The (10-11) face of β-LaSc3(BO3)4 (terminated by O over O and Sc, from the bulk band edges) was studied in HSE06, where its E_vac − E_VBM equals 7.78 eV. The (100) face of Ba4HfTi3O12 (barium hafnium titanium oxide) (space group I4mm) (terminated by Ba4O4 over HfTi3O8, from the bulk band edges) was studied in HSE06, where its E_vac − E_VBM equals 3.84 eV.